Crystal  Symmetry  System  Functional  Remark  Result
Ga7N3Sb4  R3  -  HSE06  -  formation energy -0.02 eV/atom
Si10 V1 W4  I4/mmm, tetragonal  -  r2SCAN  -  absorption of a small sphere in water (400 to 700 nm) 4.2 μm²/μm³; absorption of a small sphere in water (700 to 1350 nm) 2.4 μm²/μm³
Al1 N1 Sc3  Cmmm, orthorhombic  -  r2SCAN  -  calculated band gap 0.00 eV
MgIn2SnP4  I-42m  temperature: 300  Boltzmann equation in r2SCAN+rVV10  -  mean lattice thermal conductivity in r2SCAN with dispersion forces at 300 K 25.1 W/(m K); lattice thermal conductivity in its worst direction at 300 K by the Boltzmann equation in r2SCAN 25.02 W/(m K); ratio of the best direction's lattice thermal conductivity to the worst's at 300 K by the Boltzmann equation in r2SCAN 1.01; mean width of the phonons, as a share of their frequency, at 300 K by the Boltzmann equation in r2SCAN 0.40 %; share of the lattice thermal conductivity that is tunnelling between modes at 300 K by the Boltzmann equation in r2SCAN 0.27 %
Li1 Rb2 Te2 Tl1  Ibam, orthorhombic  -  r2SCAN+rVV10 shifted to the HSE06 gap  -  calculated onset above band gap 0.47 eV; onset of direct absorption at 10 per μm 2.49 eV; direct absorption at 589 nm 0.42 per μm; efficiency of an ideal solar cell 0.5 μm thick by direct absorption 16.7 %
Ga1 Ge1 La1 Y1  Amm2, orthorhombic  -  r2SCAN  -  log moment slope with log volume 2.33; hydrostatic bulk modulus 67.3 GPa
barium trimolybdate  P21/c, monoclinic  -  r2SCAN  -  distance to the next valence band 0.00 eV
Bi2Te3-type In2Te3  R-3m  -  LDA  -  density of states within about 0.4 eV of the Fermi level 0.356 states/eV per atom
a-SiMgOxNy (Si:Mg = 90:10, O:N = 75:25)  -  -  r2SCAN+rVV10  a learned potential made the glass  harmonic heat capacity (500 K) 0.975 J/(g K); harmonic heat capacity (600 K) 1.04 J/(g K)
Cr2 Np1 Rb3 Se6  C2/m, monoclinic  -  r2SCAN+rVV10  -  formation energy -1.29 eV/atom
Co2 Cr1 O24 P6 V3  P1, triclinic  -  r2SCAN+U  -  electrons per atom (filled shells, P 3p) 1.0; band centre from the valence band top (filled shells, P 3p) -7.00 eV; electrons per atom (filled shells, O 2p) 5.0; band centre from the valence band top (filled shells, O 2p) -4.80 eV
CaPdF4  P21/c  -  HSE06  -  calculated least direct gap 3.92 eV
Ni1 Si1 Y1  Pnma, orthorhombic  -  r2SCAN  -  plasma energy (a) 2.9 eV; plasma energy (b) 4.4 eV; plasma energy (c) 3.1 eV
Ca1 Zn3  Pnma, orthorhombic  -  r2SCAN  -  elastic constant (C11) 91.8 GPa; elastic constant (C12) 36.1 GPa; elastic constant (C13) 40.6 GPa; elastic constant (C22) 106 GPa; elastic constant (C23) 31.6 GPa; elastic constant (C33) 84.8 GPa
Ag1 Ba2 Lu1 O4  P4/mmm, tetragonal  -  r2SCAN  -  calculated band gap 1.77 eV
V2MoAu  P4/mmm  -  PET-MAD-S 1.6 (machine-learned potential)  -  elastic constant C44 102.7 GPa; Poisson's ratio (Hill average) 0.316; longitudinal speed of sound in a polycrystal 4.997 km/s; transverse speed of sound in a polycrystal 2.593 km/s; elastic Debye temperature 351.6 K
Ba8 Ir1 Rh2  C2/m, monoclinic  -  r2SCAN+rVV10  -  calculated band gap 0.00 eV
Al4 Ba1 S4 Se4 Sr1  C222, orthorhombic  under an applied pressure of 4 GPa  r2SCAN  -  lowest optical phonon at the zone centre (negative if imaginary) 31.28 cm⁻¹
(010)-oriented Ge1 O4 Sn1 surface  P21/c, monoclinic  -  r2SCAN  -  surface energy 1.27 J/m2
Ag2 Ca5  C2/c, monoclinic  -  r2SCAN  -  states at the Fermi level 0.82 per eV per atom
Mg6 S2 Se1 Te3  P31m, trigonal  ε_biax = +0.5% in the (0001) plane  PBEsol  -  mean electron effective mass 0.22 m_e
H8 Li3 N4 Na1  I-4, tetragonal  -  GW (G0W0@r2SCAN)  -  calculated least direct gap 6.07 eV; quasiparticle weight at valence top 0.79; quasiparticle weight at conduction bottom 0.85
MnFeAl4  P4/mmm  -  r2SCAN  -  bulk modulus 116 GPa
Cu1 Pd1 Y1 Zn1  R3m, rhombohedral  -  r2SCAN  -  bulk modulus 88 GPa
Ag2 Cl6 Sn1  R-3, rhombohedral  -  r2SCAN+rVV10  -  energy above hull 0.0 meV/atom; cohesive energy 2.96 eV/atom; density 4.22 g/cm³; formation energy with spin-orbit coupling -0.991 eV/atom
Ac1 Hf1 O6 U1  P-31c, trigonal  -  r2SCAN+U  -  volume 16.2 Å³/atom
Au1 Bi4 Pt3 Sr2  P-4m2, tetragonal  -  r2SCAN+rVV10  -  states at Fermi level with spin-orbit coupling 0.38 per eV per atom
Al1 Ga1 N4 Sc2  P4/mmm, tetragonal  -  PBEsol  -  hole mass (harmonic mean over directions) 0.260 m_e; shear modulus (Hill average) 159.7 GPa; Young's modulus (Hill average) 384.8 GPa; elastic constant C11 462.5 GPa; elastic constant C12 66.54 GPa
Ti3ZnC  Pm-3m  (110) surface, ending in half a plane of Ti over TiZnC  r2SCAN  -  surface energy 2.57 J/m2
Cu1 La1 S3 Sn1  P21/m, monoclinic  -  r2SCAN  -  field gradient Vzz (La) -8.22 ×10²¹ V/m²; field gradient's asymmetry (La) 0.26; quadrupole coupling size (La) 41.0 MHz; highest NQR line (La) 8.72 MHz; field gradient Vzz (Cu) 3.58 ×10²¹ V/m²; field gradient's asymmetry (Cu) 0.25
Al5 Ni4 Rh1  P3m1, trigonal  under an applied pressure of 2 GPa  PBEsol  -  volume 12.7 Å³/atom
Al3 Ca2 H3 O8  Cmce, orthorhombic  -  r2SCAN  -  distance to the next valence band 0.00 eV